Simulation summary

## Bi1 Br1 Hg3 S3 Se1 (P6_3mc)
r²SCAN+rVV10 results
density: 7.41 g/cm³
cohesive energy: 2.36 eV/atom

## Pt3C (C2/m)
r2SCAN results
density: 17.53 g/cm³
energy above competing phases: 63 meV/atom
cohesive energy: 6.10 eV/atom
states at Fermi level: 1.29 per eV per atom

## Ca5 Fe1 Pb3 (P6_3/mcm)
r2SCAN results
density: 5.53 g/cm³

## amorphous Si70Al22Zr8 oxynitride with 44% N
r²SCAN+rVV10 results
remark: a learned potential made the glass
density: 3.107 g/cm³
Young's modulus: 151.133 GPa
mean coordination of the cations: 4.167
mean bond length: 1.769 Å
formation energy: -2.144 eV/atom